Computed values

Q: What does DFT-r2SCAN give for Fe15Ir in Pm-3m?
A: The constant-volume heat capacity at 50 K is 54 J/(mol K), the constant-volume heat capacity at 100 K is 197 J/(mol K), the constant-volume heat capacity at 200 K is 326 J/(mol K), the constant-volume heat capacity at 298 K is 363 J/(mol K), the constant-volume heat capacity at 600 K is 390 J/(mol K) and the constant-volume heat capacity at 1000 K is 395 J/(mol K).

Q: What does DFT-r2SCAN give for La8In2Al in C2/m?
A: The energy above hull (E_hull) is 44 meV per atom, the E_coh per atom is 3.95 eV/atom, the N(EF) is 0.95 per eV per atom, the γ_bare is 24.6 mJ/(mol K²) and the mass per unit volume is 6.23 g/cm³.

Task: estimate the PBEsol+DMFT result for Cu3Au-type Pt3Ni.
Answer: Sommerfeld parameter γ 26.136 mJ/(mol K²)

Q: What does DFT-r2SCAN give for NbMn2B4 in Immm?
A: The energy above hull (E_hull) is 0.0 meV per atom, the E_coh per atom is 5.98 eV/atom, the N(EF) is 0.25 per eV per atom, the γ_bare is 4.20 mJ/(mol K²) and the mass per unit volume is 6.58 g/cm³.

Q: What does DFT-r2SCAN give for Zr4CoGa12 in Im-3m?
A: The energy above hull (E_hull) is 75 meV per atom, the E_coh per atom is 4.06 eV/atom, the N(EF) is 0.38 per eV per atom, the γ_bare is 15.3 mJ/(mol K²) and the mass per unit volume is 7.47 g/cm³.

Q: What does DFT-r2SCAN give for VRu2Ir in Imm2?
A: The energy above hull (E_hull) is 36 meV per atom, the E_coh per atom is 6.38 eV/atom, the N(EF) is 0.87 per eV per atom, the γ_bare is 8.24 mJ/(mol K²), the mass per unit volume is 13.64 g/cm³ and the formation enthalpy with spin-orbit coupling is -0.282 eV/atom.

Q: What does r2SCAN, harmonic give for Fe3Cu3Zn2 in P4/mmm?
A: The first phonon band gap edge ratio from r2SCAN (upper/lower, 1 when there is no gap) is 1, the E_ZPE (r2SCAN) is 32.3 meV per atom and the lattice vibrational entropy (r2SCAN, T = 298 K) is 258.4 J/(mol K).

In the lab, VN (Fm-3m) shows a linear thermal expansion coefficient of 8.1 10⁻⁶/K (294 to 1366 K, approximate), a heat capacity of 9.08 cal/(mol K) (298.15 K, low-temperature calorimetry) and a standard entropy of 37.3 J/(mol K) (298 K).
Task: estimate the DFT-PBEsol result for WC-type vanadium mononitride (VN) in P-6m2.
Answer: isotropically averaged linear thermal expansion coefficient (TEC) at room temperature 4.516 ppm/°C, Grüneisen parameter at room temperature 1.506, Cp at room temperature 32.84 J/(mol K) and standard entropy at 298.15 K 20.66 J/(mol K)

Task: estimate the DFT-r2SCAN result for Pt3Cu4 in R-3.
Answer: energy above hull (E_hull) 40 meV per atom, E_coh per atom 4.80 eV/atom, N(EF) 0.59 per eV per atom, γ_bare 9.73 mJ/(mol K²), mass per unit volume 15.16 g/cm³ and formation enthalpy with spin-orbit coupling -0.126 eV/atom

Q: What does PBEsol+DMFT give for 1T-titanium diselenide (TiSe2) in P-3m1 (+3.6% strain along [11-20], no Poisson relaxation)?
A: The Sommerfeld parameter γ is 1.362 mJ/(mol K²).

Task: estimate the DFT-r2SCAN result for yttrium monoxide (YO) in Fddd.
Answer: energy above hull (E_hull) 76 meV per atom, E_coh per atom 6.63 eV/atom, N(EF) 0.13 per eV per atom, γ_bare 0.62 mJ/(mol K²) and mass per unit volume 4.30 g/cm³

Task: estimate the DFT-r2SCAN result for YAg5Zn2 in Immm.
Answer: energy above hull (E_hull) 81 meV per atom, E_coh per atom 2.79 eV/atom, N(EF) 0.36 per eV per atom, γ_bare 6.88 mJ/(mol K²) and mass per unit volume 8.42 g/cm³